Computed values

| compound | symmetry | theory | result |
|---|---|---|---|
| CsRbMnO3 | Cmce | PBE+U | volume of the unit cell (Z = 8) 1056 Å³; volume per atom 22.01 Å³ |
| W₂NbCN₂ | #156 | PET-OMat-S (machine-learned potential) | volume of the unit cell (6 atoms) 64.40 Å³ |
| MgSnO₃ | #12 | rigid-ion Morse (force field) | volume of the unit cell (20 atoms) 239.4 Å³; volume per atom 11.97 Å³ |
| GeSi₃ | #160 | DFT (PBE) | volume of the unit cell (hexagonal axes) 253.7 Å³; number of formula units Z 3; volume per atom 21.15 Å³ |